Compound & Space group & Method & Result \\
\hline
Mg$_2$Zn$_4$Se$_4$STe & #1 & GGA-PBEsol & cell volume 287.0 Å³; number of formula units Z 1 \\
InAl$_5$P$_2$As$_4$ & #156 & HSE & cell volume (12 atoms) 274.5 Å³; volume per atom 22.88 Å³ \\
InGa$_2$AlP$_4$ & #8 & PET-OMat-S (machine-learned potential) & cell volume 355.3 Å³; number of formula units Z 2 \\
CuRhAl2 & P4/mmm & DFT-LDA & cell volume (Z = 1) 51.10 Å³; volume per atom 12.78 Å³ \\
CoSn$_2$ & #140 & GGA-PBEsol & cell volume 212.8 Å³; number of atoms in the cell 12 \\
AlInGa2O6 & Cm & GGA-PBE & cell volume (20 atoms) 230.0 Å³ \\
TiNb$_2$Al & #123 & AM05 & cell volume (Z = 1) 66.60 Å³ \\
TiNbN & #129 & r²SCAN & cell volume (6 atoms) 76.59 Å³; volume per atom 12.77 Å³ \\
CaHf$_2$N$_3$ & #12 & r²SCAN & cell volume 295.9 Å³; number of atoms in the cell 24 \\
Nb$_2$Mn$_3$Au & #194 & MACE-MPA-0 (machine-learned potential) & cell volume 174.8 Å³; number of atoms in the cell 12; volume per atom 14.57 Å³ \\
C$_{15}$H$_{12}$O$_4$ & #4 & r2SCAN+rVV10 & cell volume 566.7 Å³; number of formula units Z 2 \\
Y$_2$PtGa$_2$ & #12 & PET-OMAD-S (machine-learned potential) & cell volume (Z = 4) 415.9 Å³ \\
Hf$_2$BN & #63 & PET-OMat-S (machine-learned potential) & cell volume (16 atoms) 197.5 Å³ \\
ScZn$_2$ & #194 & PET-OMAD-S (machine-learned potential) & cell volume 193.8 Å³; number of atoms in the cell 12 \\
HfZrNbS$_6$ & #156 & PBE+D3(BJ) & cell volume (9 atoms) 184.2 Å³ \\
Pt$_2$InSe$_3$ & #164 & r2SCAN+rVV10 & cell volume (12 atoms) 253.3 Å³; volume per atom 21.11 Å³ \\